r²SCAN gives YInCO [P63mc] a unit cell volume (8 atoms) of 125.6 Å³ and a volume per atom of 15.70 Å³. r²SCAN predicts that LiAg11Au4 [I4/mmm] has a cell volume (32 atoms) of 548.5 Å³. r²SCAN gives rutile HfO2 [P42/mnm] a cell volume V of 74.30 Å³, a number of atoms in the cell of 6 and a volume per atom of 12.38 Å³. r²SCAN+rVV10 predicts that Cr₂Y₂S₅ [P2₁/c] has a unit cell volume of 708.5 Å³, a number of atoms in the cell of 36 and a volume per atom of 19.68 Å³. r²SCAN gives SnPtO₄ [P2/m] a unit cell volume of 68.94 Å³ and a number of formula units Z of 1. LDA gives PbTi₂Zr₂Sb [I4mm] a cell volume V (Z = 2) of 238.3 Å³ and a volume per atom of 19.86 Å³. r²SCAN gives Y₃Cu₂CmO₈ [P4mm] a cell volume V of 175.6 Å³, a number of atoms in the cell of 14 and a volume per atom of 12.54 Å³. r²SCAN predicts that Al₈Th₃Pr [Pmmn] has a cell volume (48 atoms) of 1133 Å³. r²SCAN predicts that palladium diphosphide [C2/c] has a volume of the unit cell (Z = 4) of 202.6 Å³. r²SCAN+rVV10 predicts that Mn₄YLaSi₄ [Cmmm] has a unit-cell volume of 329.1 Å³ and a number of formula units Z of 2. r²SCAN+D3(BJ) predicts that CuSbS [Pnma] has a unit cell volume of 264.2 Å³ and a number of formula units Z of 4. r²SCAN gives ThPO₃F₃ [Cc] a unit-cell volume (32 atoms) of 574.4 Å³. r²SCAN predicts that Ce2HfTiN5 [Cmc21] has a unit cell volume of 474.5 Å³ and a number of formula units Z of 4. PET-MAD-S 1.6+D3(BJ) (machine-learned potential) gives tetradymite (Bi2Te2S) [R-3m] a unit cell volume (hexagonal axes, Z = 3) of 469.6 Å³. PET-OMAD-S (machine-learned potential) predicts that Bi₃Pt₂Sb [P2₁] has a volume of the unit cell of 294.7 Å³ and a number of atoms in the cell of 12. PBE+U gives Gd3CoPd2Ga3 [P-6] a cell volume V (9 atoms) of 177.5 Å³.